{"compound": "ZrCu2TeSeS", "space_group": "#12", "method": "r2SCAN", "mean Bader basin volume (Cu) [Å³]": 14.2, "mean Bader basin volume (Zr) [Å³]": 13.9, "mean Bader basin volume (Te) [Å³]": 33.3, "mean Bader basin volume (Se) [Å³]": 32.7, "mean Bader basin volume (S) [Å³]": 28.9}
{"compound": "AgZnCo2F8", "space_group": "Cmmm", "method": "r2SCAN+U", "mean Bader basin volume (Ag) [Å³]": 15.1, "mean Bader basin volume (Zn) [Å³]": 8.5, "mean Bader basin volume (Co) [Å³]": 9.4, "mean Bader basin volume (F) [Å³]": 13.1}
{"compound": "UMo2O8", "space_group": "Pban", "method": "r2SCAN+U", "mean Bader basin volume (U) [Å³]": 15.1, "mean Bader basin volume (Mo) [Å³]": 9.5, "mean Bader basin volume (O) [Å³]": 14.6}
{"compound": "Rh2CoHf", "space_group": "#123", "method": "r2SCAN", "mean Bader basin volume (Hf) [Å³]": 11.9, "mean Bader basin volume (Co) [Å³]": 12.1, "mean Bader basin volume (Rh) [Å³]": 17.4}
{"compound": "Fe2NiSe4", "space_group": "#8", "method": "r2SCAN", "mean Bader basin volume (Ni) [Å³]": 11.1, "mean Bader basin volume (Fe) [Å³]": 10.9, "mean Bader basin volume (Se) [Å³]": 24.2}
{"compound": "Na4Si2S5", "space_group": "#2", "method": "r2SCAN", "mean Bader basin volume (Na) [Å³]": 9.6, "mean Bader basin volume (Si) [Å³]": 9.0, "mean Bader basin volume (S) [Å³]": 35.6}
{"compound": "SnFr2As2S6", "space_group": "#164", "method": "r2SCAN+rVV10", "mean Bader basin volume (Fr) [Å³]": 40.0, "mean Bader basin volume (Sn) [Å³]": 15.2, "mean Bader basin volume (As) [Å³]": 20.8, "mean Bader basin volume (S) [Å³]": 29.5}
{"compound": "ReLuCa2O6", "space_group": "#14", "method": "r2SCAN", "mean Bader basin volume (Ca) [Å³]": 11.8, "mean Bader basin volume (Lu) [Å³]": 11.4, "mean Bader basin volume (Re) [Å³]": 10.3, "mean Bader basin volume (O) [Å³]": 13.4}
{"compound": "PdNiY2", "space_group": "#11", "method": "r2SCAN", "mean Bader basin volume (Y) [Å³]": 16.6, "mean Bader basin volume (Ni) [Å³]": 23.8, "mean Bader basin volume (Pd) [Å³]": 27.7}
{"compound": "NaYW2O8", "space_group": "I-4", "method": "r2SCAN", "mean Bader basin volume (Na) [Å³]": 7.9, "mean Bader basin volume (Y) [Å³]": 12.2, "mean Bader basin volume (W) [Å³]": 9.9, "mean Bader basin volume (O) [Å³]": 13.9}
{"compound": "In3Zr10Sb3", "space_group": "#189", "method": "r2SCAN", "mean Bader basin volume (Zr) [Å³]": 18.6, "mean Bader basin volume (In) [Å³]": 28.2, "mean Bader basin volume (Sb) [Å³]": 30.7}
{"compound": "Ga3CuPd4Y2", "space_group": "#115", "method": "r2SCAN", "mean Bader basin volume (Y) [Å³]": 15.8, "mean Bader basin volume (Pd) [Å³]": 21.2, "mean Bader basin volume (Cu) [Å³]": 14.7, "mean Bader basin volume (Ga) [Å³]": 16.0}
{"compound": "Zn2Au7", "space_group": "#164", "method": "r2SCAN", "mean Bader basin volume (Au) [Å³]": 18.4, "mean Bader basin volume (Zn) [Å³]": 11.2}
{"compound": "Sn4In4Sr3", "space_group": "#71", "method": "r2SCAN", "mean Bader basin volume (Sr) [Å³]": 22.2, "mean Bader basin volume (In) [Å³]": 29.7, "mean Bader basin volume (Sn) [Å³]": 38.7}
{"compound": "CoZnMg30O32", "space_group": "#123", "method": "r2SCAN+U", "mean Bader basin volume (Mg) [Å³]": 4.5, "mean Bader basin volume (Zn) [Å³]": 8.4, "mean Bader basin volume (Co) [Å³]": 8.8, "mean Bader basin volume (O) [Å³]": 13.9}
{"compound": "SnAu5Sb2", "space_group": "#11", "method": "r2SCAN", "mean Bader basin volume (Au) [Å³]": 22.8, "mean Bader basin volume (Sn) [Å³]": 20.5, "mean Bader basin volume (Sb) [Å³]": 22.2}